First-principles data

fergusonite DyNbO<sub>4</sub> by DFT (r2SCAN) => vibrational entropy (50 K) 7.2 J/(mol K), vibrational entropy (100 K) 29.4 J/(mol K), vibrational entropy (200 K) 78.0 J/(mol K), vibrational entropy (298 K) 118.8 J/(mol K), vibrational entropy (600 K) 207.6 J/(mol K), vibrational entropy (1000 K) 280.2 J/(mol K)
CdO<sub>6</sub>Sb<sub>2</sub> in P-31m by DFT (r2SCAN) => vibrational entropy (50 K) 13.5 J/(mol K), vibrational entropy (100 K) 45.0 J/(mol K), vibrational entropy (200 K) 111.6 J/(mol K), vibrational entropy (298 K) 171.0 J/(mol K), vibrational entropy (600 K) 302.4 J/(mol K), vibrational entropy (1000 K) 411.3 J/(mol K)